Computed values

PET-OMAD-S+D3(BJ) (machine-learned potential) predicts that In2 Se4 Zn1 (space group Aem2, orthorhombic) has a cell volume V (28 atoms) of 703.1 Å³.

PBE+D4 predicts that Cu1 Li2 Sb1 (space group Fm-3m, cubic) has a unit-cell volume (Z = 4) of 244.8 Å³.

DFT (PBEsol) gives ScPd5Ge2 (space group Immm) a cell volume (16 atoms) of 257.2 Å³.

r²SCAN+D3(BJ) predicts that C1 O2 (space group Pa-3, cubic) (remark: doubtful: two programs disagree under rVV10) has a unit cell volume of 166.0 Å³ and a number of atoms in the cell of 12.

MACE-MPA-0 (machine-learned potential) predicts that Rh3 Sb4 Sr2 (space group Fmmm, orthorhombic) has a conventional cell volume of 894.8 Å³ and a number of atoms in the cell of 36.

r²SCAN+rVV10 predicts that BaPtH3 (space group C2/c) has a unit cell volume (40 atoms) of 588.0 Å³.

r2SCAN meta-GGA predicts that Sc5As2Te4 (space group P2/m) has a unit-cell volume (11 atoms) of 281.1 Å³.

r²SCAN+rVV10 gives Ag1 Ga1 Mg1 Te3 (space group Cc, monoclinic) a volume of the unit cell (Z = 4) of 749.8 Å³ and a volume per atom of 31.24 Å³.

DFT (PBEsol) gives Zr4CN3 (space group R-3m) a unit-cell volume (hexagonal axes) of 289.0 Å³ and a number of formula units Z of 3.

DFT (PBEsol) gives Ba1 O8 Ta3 (space group C2/m, monoclinic) a conventional cell volume of 417.3 Å³ and a number of atoms in the cell of 24.

r2SCAN meta-GGA predicts that perovskite SrHfS3 (space group Pnma) has a unit cell volume of 456.0 Å³ and a number of atoms in the cell of 20.

AM05 predicts that Al1 Ir2 Ta1 (space group P4/mmm, tetragonal) has a cell volume of 57.71 Å³ and a number of atoms in the cell of 4.

r2SCAN meta-GGA predicts that Ag3 W4 (space group Fmm2, orthorhombic) has a unit cell volume of 458.8 Å³ and a number of atoms in the cell of 28.

PET-OMat-S (machine-learned potential) gives Ba1 O6 Sn1 Sr1 Ti1 (space group I-4, tetragonal) a volume of the conventional unit cell of 269.7 Å³, a number of formula units Z of 2 and a volume per atom of 13.48 Å³.

r2SCAN meta-GGA gives Au3 N9 Ti10 (space group P4mm, tetragonal) a unit-cell volume of 245.5 Å³ and a number of formula units Z of 1.

r2SCAN meta-GGA gives Pd3Pt2In3 (space group Cmmm) a unit cell volume of 269.1 Å³, a number of atoms in the cell of 16 and a volume per atom of 16.82 Å³.